{"compound": "rhombohedral Sn2 Te3", "space_group": "No. 166", "system": "(0001)-plane biaxial strain: +3.6%", "method": "r²SCAN+rVV10", "strain normal to the (0001) plane [%]": -5.397}